| compound | symmetry | method | result |
|---|---|---|---|
| C10H10F6IN2P | C2/m | r2SCAN+D4 | volume of the unit cell 710.3 Å³; number of atoms in the cell 60 |
| AmSe2I2 | P-1 | r2SCAN+rVV10 | volume of the unit cell (10 atoms) 350.3 Å³ |
| potassium thallium copper chloride KTlCu2Cl4 | I222 | PBEsol | volume of the unit cell (16 atoms) 408.8 Å³; volume per atom 25.55 Å³ |
| potassium sodium phosphide K5NaP2 | P-6m2 | r2SCAN+rVV10 | volume of the unit cell (8 atoms) 256.9 Å³; volume per atom 32.11 Å³ |
| calcium silicide Ca2Si | Fm-3m | r2SCAN | volume of the unit cell 367.2 Å³; number of atoms in the cell 12; volume per atom 30.60 Å³ |
| strontium tantalum nitride SrTa2N4 | Cmcm | r2SCAN | volume of the unit cell 350.8 Å³; number of atoms in the cell 28 |
| wurtzite AgBr | P63mc | PET-OMAD-S+D3(BJ) (machine-learned potential) | volume of the unit cell (4 atoms) 111.1 Å³ |
| Cd3Mg4SSe6 | Cm | PET-MAD-S 1.6 (machine-learned potential) | volume of the unit cell (Z = 2) 750.4 Å³ |
| CuRh2P2I2 | F-43m | PBE | volume of the unit cell 1264 Å³; number of formula units Z 8; volume per atom 22.57 Å³ |
| niobium tungsten titanium oxide NbWTi2O8 | Pm | PBEsol | volume of the unit cell (Z = 1) 130.7 Å³ |
| lanthanum silver gold silicide LaAgAuSi2 | F222 | PET-OMat-S (machine-learned potential) | volume of the unit cell 395.2 Å³; number of formula units Z 4 |
| Hg4SSe3 | P3m1 | PET-OMat-S (machine-learned potential) | volume of the unit cell 238.9 Å³; number of atoms in the cell 8 |